{"formula": "Mn2Rh3Ir3", "sg": "No. 47", "xc": "r2SCAN + spin-orbit coupling", "Mn orbital moment for magnetization along the b axis [μ_B]": 0.053}
{"formula": "CoNiIrGa", "sg": "No. 216", "xc": "r2SCAN + spin-orbit coupling", "Co orbital moment for magnetization along the a axis [μ_B]": 0.025, "Ni orbital moment for magnetization along the a axis [μ_B]": 0.050, "Ir orbital moment for magnetization along the a axis [μ_B]": 0.022, "Ga orbital moment for magnetization along the a axis [μ_B]": 0.003}
{"formula": "Ni2VGe", "sg": "No. 123", "xc": "r2SCAN + spin-orbit coupling", "μ_orb of Ni (spins ∥ c) [μ_B]": 0.036, "Ni orbital moment for magnetization along the a axis [μ_B]": 0.024}
{"formula": "Hf4FeCo3", "sg": "I4/mmm", "xc": "r2SCAN + spin-orbit coupling", "μ_orb of Fe (spins ∥ c) [μ_B]": 0.021, "Fe orbital moment for magnetization along the a axis [μ_B]": 0.020}
{"formula": "CrTiGeO6", "sg": "No. 102", "xc": "r2SCAN + spin-orbit coupling", "μ_orb of Cr (spins ∥ c) [μ_B]": -0.029, "Cr orbital moment for magnetization along the a axis [μ_B]": -0.030}
{"formula": "Sc2Co3Si", "sg": "No. 194", "xc": "r2SCAN + spin-orbit coupling", "μ_orb of Co (spins ∥ c) [μ_B]": 0.059, "Sc orbital moment for magnetization along the a axis [μ_B]": -0.002, "Co orbital moment for magnetization along the a axis [μ_B]": 0.060}
{"formula": "CoNi5Cu2", "sg": "I4/mmm", "xc": "r2SCAN + spin-orbit coupling", "μ_orb of Co (spins ∥ c) [μ_B]": 0.092, "Co orbital moment for magnetization along the a axis [μ_B]": 0.076}
{"formula": "La6FeTe2", "sg": "P-62m", "xc": "r2SCAN + spin-orbit coupling", "Fe orbital moment for magnetization along the a axis [μ_B]": 0.043}
{"formula": "CrTi2F9", "sg": "No. 5", "xc": "r2SCAN + spin-orbit coupling", "m_orb(Cr) for M ∥ [1 0 −0.84] [μ_B]": -0.028, "m_orb(Ti) for M ∥ [1 0 −0.84] [μ_B]": -0.015, "Cr orbital moment for magnetization along the b axis [μ_B]": -0.026, "Ti orbital moment for magnetization along the b axis [μ_B]": -0.021}
{"formula": "ZrFePt2", "sg": "No. 123", "xc": "r2SCAN + spin-orbit coupling", "Pt orbital moment for magnetization along the a axis [μ_B]": 0.018}
{"formula": "Co2CrAl", "sg": "Fm-3m", "xc": "r2SCAN + spin-orbit coupling", "Co orbital moment for magnetization along the a axis [μ_B]": 0.015}
{"formula": "Sc2TiCu", "sg": "No. 123", "xc": "r2SCAN + spin-orbit coupling", "μ_orb of Cu (spins ∥ c) [μ_B]": 0.000, "Cu orbital moment for magnetization along the a axis [μ_B]": 0.005}
{"formula": "L12 Fe3Pt", "sg": "Pm-3m", "xc": "r2SCAN + spin-orbit coupling", "Fe orbital moment for magnetization along the a axis [μ_B]": 0.078, "Pt orbital moment for magnetization along the a axis [μ_B]": 0.094}
{"formula": "Fe4CoGa2", "sg": "No. 166", "xc": "r2SCAN + spin-orbit coupling", "μ_orb of Co (spins ∥ c) [μ_B]": 0.050, "Co orbital moment for magnetization along the a axis [μ_B]": 0.080}
{"formula": "Ti4CoNi", "sg": "No. 123", "xc": "r2SCAN + spin-orbit coupling", "μ_orb of Ni (spins ∥ c) [μ_B]": 0.003, "Co orbital moment for magnetization along the a axis [μ_B]": 0.037, "Ni orbital moment for magnetization along the a axis [μ_B]": 0.004}
{"formula": "LiCrV(PO4)2F2", "sg": "No. 1", "xc": "r2SCAN + spin-orbit coupling", "m_orb(Cr) for M ∥ [1 −0.03 0.32] [μ_B]": -0.028, "m_orb(V) for M ∥ [1 −0.03 0.32] [μ_B]": -0.018, "m_orb(Cr) for M ∥ [0.13 1 0.80] [μ_B]": -0.028, "m_orb(V) for M ∥ [0.13 1 0.80] [μ_B]": -0.020}
{"formula": "CsMn(SeO4)2", "sg": "No. 12", "xc": "r2SCAN + spin-orbit coupling", "m_orb(Mn) for M ∥ [1 0 0.32] [μ_B]": -0.028}
{"formula": "Mn3Pd4Pt", "sg": "No. 65", "xc": "r2SCAN + spin-orbit coupling", "μ_orb of Pt (spins ∥ c) [μ_B]": -0.033, "Pt orbital moment for magnetization along the b axis [μ_B]": -0.011}
{"formula": "Ti2Co3Ga2", "sg": "No. 166", "xc": "r2SCAN + spin-orbit coupling", "μ_orb of Ti (spins ∥ c) [μ_B]": -0.006, "Ti orbital moment for magnetization along the a axis [μ_B]": -0.006}
{"formula": "Hf3Co2Ni", "sg": "No. 65", "xc": "r2SCAN + spin-orbit coupling", "Co orbital moment for magnetization along the a axis [μ_B]": 0.066, "Ni orbital moment for magnetization along the a axis [μ_B]": 0.033, "μ_orb of Co (spins ∥ c) [μ_B]": 0.068, "μ_orb of Ni (spins ∥ c) [μ_B]": 0.037}
{"formula": "HfCoRu2C", "sg": "No. 123", "xc": "r2SCAN + spin-orbit coupling", "μ_orb of Co (spins ∥ c) [μ_B]": 0.046, "Hf orbital moment for magnetization along the a axis [μ_B]": -0.006}
{"formula": "Ni2CoGe", "sg": "No. 123", "xc": "r2SCAN + spin-orbit coupling", "μ_orb of Ni (spins ∥ c) [μ_B]": 0.027, "μ_orb of Co (spins ∥ c) [μ_B]": 0.060, "Ni orbital moment for magnetization along the a axis [μ_B]": 0.022, "Co orbital moment for magnetization along the a axis [μ_B]": 0.058}
{"formula": "Ta2FeCoIr2Zn2", "sg": "No. 115", "xc": "r2SCAN + spin-orbit coupling", "orbital moment μL of Co with magnetisation parallel to [110] [μ_B]": 0.046}
{"formula": "Ti2MnNiPt2Ga2", "sg": "No. 115", "xc": "r2SCAN + spin-orbit coupling", "μ_orb of Ga (spins ∥ c) [μ_B]": 0.002}
{"formula": "CrFe14Co", "sg": "No. 65", "xc": "r2SCAN + spin-orbit coupling", "μ_orb of Co (spins ∥ c) [μ_B]": 0.061, "Co orbital moment for magnetization along the a axis [μ_B]": 0.064}
{"formula": "CrRuAs", "sg": "No. 62", "xc": "r2SCAN + spin-orbit coupling", "Ru orbital moment for magnetization along the a axis [μ_B]": -0.002, "Ru orbital moment for magnetization along the b axis [μ_B]": 0.003}
{"formula": "Fe2CoAuN", "sg": "No. 123", "xc": "r2SCAN + spin-orbit coupling", "N orbital moment for magnetization along the a axis [μ_B]": 0.003}
{"formula": "Sr2CoPtN", "sg": "No. 123", "xc": "r2SCAN + spin-orbit coupling", "μ_orb of Co (spins ∥ c) [μ_B]": 0.039, "Co orbital moment for magnetization along the b axis [μ_B]": 0.064}
{"formula": "Sr2YNi9", "sg": "No. 166", "xc": "r2SCAN + spin-orbit coupling", "μ_orb of Y (spins ∥ c) [μ_B]": -0.003}
{"formula": "Ni2Pd5Pt2", "sg": "No. 12", "xc": "r2SCAN + spin-orbit coupling", "Pt orbital moment for magnetization along the b axis [μ_B]": 0.118}
{"formula": "HfTaFe4", "sg": "No. 216", "xc": "r2SCAN + spin-orbit coupling", "Hf orbital moment for magnetization along the a axis [μ_B]": -0.030, "Ta orbital moment for magnetization along the a axis [μ_B]": -0.029, "Fe orbital moment for magnetization along the a axis [μ_B]": 0.053}
{"formula": "MgCoO3", "sg": "P-1", "xc": "r2SCAN + spin-orbit coupling", "m_orb(Co) for M ∥ [0.86 1 0.48] [μ_B]": -0.006, "m_orb(Co) for M ∥ [1 −0.99 −0.27] [μ_B]": 0.043}